{"compound": "BFeNb", "space_group": "P6̄2m, hexagonal", "method": "r²SCAN", "site moments (Nb) [μB]": -0.03}
{"compound": "GeRu₃Y₂", "space_group": "R3̄m, rhombohedral", "method": "r²SCAN", "site moments (Y) [μB]": -0.12, "site moments (Ru) [μB]": 0.81}
{"compound": "CrSeTe", "space_group": "C2/m, monoclinic", "method": "r2SCAN+rVV10", "site moments (Te) [μB]": -0.20, "site moments (Se) [μB]": -0.17}
{"compound": "BiEu₂K₂Sb", "space_group": "P4mm, tetragonal", "method": "r2SCAN+rVV10", "site moments (Eu) [μB]": 6.91, "site moments (Bi) [μB]": -0.07, "site moments (Sb) [μB]": -0.07}